Calculated properties

orthorhombic Pd3PtZn4 (Pmmm, #47); r2SCAN meta-GGA (remark: elastically unstable); calculated density: 11.5 g/cm3
Rb2Li2CaZnSe4 (C222); r2SCAN meta-GGA; calculated minimum direct band gap: 2.904 eV
cubic Gd3ZnO(100) surface (Pm-3m, #221), top layer GdZn, then Gd2O; r2SCAN meta-GGA; work function: 2.63 eV
Im-3 CoSb3(110) on F-43m GaN(110); r²SCAN+rVV10; closest atomic contact across the interface: 1.92 Å
cubic AcGaO3 (Pm-3m, #221); G0W0 from r²SCAN; minimum direct G0W0 band gap (r2SCAN starting point): 5.54 eV; Eg,dir − Eg (G0W0 on r2SCAN): 0.11 eV
monoclinic BaAgNbS4 (P21/m, #11), electrons; HSE06+SOC; peak relaxation-time-normalized power factor at room temperature: 19 ×10¹⁰ W/(m K² s); peak relaxation-time-normalized power factor at 600 K: 27 ×10¹⁰ W/(m K² s); peak relaxation-time-normalized power factor at 900 K: 29 ×10¹⁰ W/(m K² s)
tetragonal HgInGa4Te8 (P-42m, #111); PET-MAD-S 1.6 (machine-learned potential); isotropic shear modulus μ (Hill approximation): 16.37 GPa; aggregate Young's modulus Y (VRH): 41.40 GPa; C11: 45.63 GPa; C12: 28.02 GPa; C13: 19.42 GPa; C33: 40.66 GPa
orthorhombic stannic oxide (SnO2) (Pnma, #62), (100) surface plane, 9.2-Å-thick slab; HISS; calculated band gap Eg: 2.66 eV; vs measured: SnO2 (P42/mnm): band gap 3.5 eV (n-type electrode)
zinc-blende AlAs (F-43m), V on Al's site; r²SCAN with HSE06 band edges; luminescence band width at room temperature for capture of a hole by the defect with charge -1: 0.24 eV
trigonal LaCuI (P-3m1, #164); r²SCAN+rVV10; reflectivity at 450 nm: 25 %; reflectivity at 550 nm: 18 %; reflectivity at 633 nm: 23 %; reflectivity at 650 nm: 26 %
Pb2SnGeS5 (Cmc21); r²SCAN+rVV10; shortest Ge–S distance: 2.18 Å; shortest Sn–S distance: 2.57 Å; shortest Pb–S distance: 2.79 Å
tetragonal SnHg2ZnS4 (I-42m, #121); DFT (PBEsol); lowest zone-centre optic mode frequency (negative when imaginary): 23.94 1/cm; direction-averaged optical dielectric constant: 8.954; orientationally averaged refractive index in the long-wavelength limit: 2.992